DFT results

r2SCAN run on hexagonal Cr6ScP4 (P-6m2) finished: mean Bader basin volume (Sc) = 10.8 Å³, mean Bader basin volume (Cr) = 11.0 Å³, mean Bader basin volume (P) = 18.9 Å³
r2SCAN run on LaAgZn11 (C2/m) finished: mean Bader basin volume (La) = 22.1 Å³, mean Bader basin volume (Ag) = 18.4 Å³, mean Bader basin volume (Zn) = 15.3 Å³
r²SCAN+rVV10 run on trigonal K2CsAt3 (P-3m1) finished: mean Bader basin volume (Cs) = 42.4 Å³, mean Bader basin volume (K) = 23.8 Å³, mean Bader basin volume (At) = 69.8 Å³
r2SCAN run on monoclinic ordered Sr1.5Ca3.5Pd2 (C2/m) finished: mean Bader basin volume (Sr) = 25.3 Å³, mean Bader basin volume (Ca) = 22.0 Å³, mean Bader basin volume (Pd) = 52.6 Å³
r²SCAN+rVV10 run on C16H22CuN4O10 (P-1) finished: mean Bader basin volume (N) = 14.2 Å³, mean Bader basin volume (H) = 4.1 Å³, mean Bader basin volume (Cu) = 10.0 Å³, mean Bader basin volume (C) = 8.6 Å³, mean Bader basin volume (O) = 15.7 Å³
r²SCAN+rVV10 run on monoclinic ThRb2Cl6 (P21/c) finished: mean Bader basin volume (Rb) = 28.1 Å³, mean Bader basin volume (Th) = 19.8 Å³, mean Bader basin volume (Cl) = 36.1 Å³
r2SCAN run on tetragonal Ag2CaAs2 (I4/mmm) finished: mean Bader basin volume (Ca) = 14.8 Å³, mean Bader basin volume (Ag) = 19.9 Å³, mean Bader basin volume (As) = 25.5 Å³
r²SCAN+rVV10 run on tetragonal In2AgSe4 (P-42m) finished: mean Bader basin volume (Ag) = 23.1 Å³, mean Bader basin volume (In) = 20.6 Å³, mean Bader basin volume (Se) = 32.8 Å³
r²SCAN+rVV10 run on tetragonal Sn5SbTe4 (I4/mmm) finished: mean Bader basin volume (Sn) = 25.7 Å³, mean Bader basin volume (Sb) = 34.0 Å³, mean Bader basin volume (Te) = 36.6 Å³
r²SCAN+rVV10 run on C16H32CoN2O16P4 (P-1) finished: mean Bader basin volume (N) = 12.5 Å³, mean Bader basin volume (H) = 4.7 Å³, mean Bader basin volume (Co) = 9.1 Å³, mean Bader basin volume (C) = 10.2 Å³, mean Bader basin volume (P) = 2.9 Å³, mean Bader basin volume (O) = 17.0 Å³
r²SCAN+rVV10 run on rhombohedral C6H12PN3 (R3m) finished: mean Bader basin volume (C) = 7.8 Å³, mean Bader basin volume (H) = 6.1 Å³, mean Bader basin volume (P) = 20.9 Å³, mean Bader basin volume (N) = 10.6 Å³
r²SCAN+rVV10 run on trigonal Au2TlNaTe2 (P-3m1) finished: mean Bader basin volume (Na) = 9.8 Å³, mean Bader basin volume (Tl) = 29.5 Å³, mean Bader basin volume (Au) = 28.9 Å³, mean Bader basin volume (Te) = 33.9 Å³
r2SCAN run on orthorhombic In8Mg3Ca3 (Immm) finished: mean Bader basin volume (Ca) = 16.2 Å³, mean Bader basin volume (Mg) = 11.2 Å³, mean Bader basin volume (In) = 35.0 Å³
r2SCAN run on tetragonal AgIrSr2N (P4/mmm) finished: mean Bader basin volume (Sr) = 18.9 Å³, mean Bader basin volume (Ir) = 28.4 Å³, mean Bader basin volume (Ag) = 33.0 Å³, mean Bader basin volume (N) = 12.5 Å³
r2SCAN run on orthorhombic ordered Sr0.5Ca0.5Ag5 (Pmmm) finished: mean Bader basin volume (Sr) = 20.2 Å³, mean Bader basin volume (Ca) = 15.7 Å³, mean Bader basin volume (Ag) = 21.8 Å³
r2SCAN run on monoclinic Ag2PdBa5 (C2/c) finished: mean Bader basin volume (Ba) = 38.9 Å³, mean Bader basin volume (Pd) = 41.8 Å³, mean Bader basin volume (Ag) = 52.7 Å³
r²SCAN+rVV10 run on triclinic AuPbAg2Cl6 (P-1) finished: mean Bader basin volume (Ag) = 20.4 Å³, mean Bader basin volume (Pb) = 24.2 Å³, mean Bader basin volume (Au) = 20.5 Å³, mean Bader basin volume (Cl) = 28.7 Å³
r2SCAN run on tetragonal InNi5Si (P4/mmm) finished: mean Bader basin volume (Ni) = 12.4 Å³, mean Bader basin volume (In) = 14.4 Å³, mean Bader basin volume (Si) = 10.5 Å³
r2SCAN run on orthorhombic AlNiCu2 (Pmmn) finished: mean Bader basin volume (Cu) = 13.1 Å³, mean Bader basin volume (Ni) = 14.2 Å³, mean Bader basin volume (Al) = 6.2 Å³
r²SCAN+rVV10 run on monoclinic C7H14O6P2 (C2/c) finished: mean Bader basin volume (C) = 8.9 Å³, mean Bader basin volume (H) = 6.2 Å³, mean Bader basin volume (P) = 3.6 Å³, mean Bader basin volume (O) = 16.1 Å³
r2SCAN run on tetragonal Al2Pd2Sr (I4/mmm) finished: mean Bader basin volume (Sr) = 18.6 Å³, mean Bader basin volume (Pd) = 31.4 Å³, mean Bader basin volume (Al) = 9.7 Å³
r²SCAN+U+rVV10 run on rhombohedral Ni3MgF8 (R-3m) finished: mean Bader basin volume (Mg) = 4.6 Å³, mean Bader basin volume (Ni) = 8.9 Å³, mean Bader basin volume (F) = 12.8 Å³
r²SCAN+rVV10 run on rhombohedral BiSn3Y8Te4 (R-3m) finished: mean Bader basin volume (Y) = 17.3 Å³, mean Bader basin volume (Sn) = 42.5 Å³, mean Bader basin volume (Bi) = 43.2 Å³, mean Bader basin volume (Te) = 42.5 Å³
r²SCAN+rVV10 run on orthorhombic PaPtRbTe3 (Cmcm) finished: mean Bader basin volume (Rb) = 27.7 Å³, mean Bader basin volume (Pt) = 25.3 Å³, mean Bader basin volume (Pa) = 21.3 Å³, mean Bader basin volume (Te) = 38.7 Å³